{"compound": "orthorhombic Ag8Ga2Sn", "space_group": "Imm2", "method": "r2SCAN", "wavelength (dip in reflectance) [nm]": 560, "reflectance (dip in reflectance) [%]": 55}
{"compound": "tetragonal Y2Cu2In", "space_group": "P4/mbm", "method": "r2SCAN", "wavelength (dip in reflectance) [nm]": 540, "reflectance (dip in reflectance) [%]": 43}
{"compound": "rhombohedral CuPd3Se6", "space_group": "R3", "method": "r2SCAN", "wavelength (dip in reflectance) [nm]": 620, "reflectance (dip in reflectance) [%]": 59}
{"compound": "orthorhombic ScTaRu", "space_group": "Cmcm", "method": "r2SCAN", "wavelength (dip in reflectance) [nm]": 400, "reflectance (dip in reflectance) [%]": 47}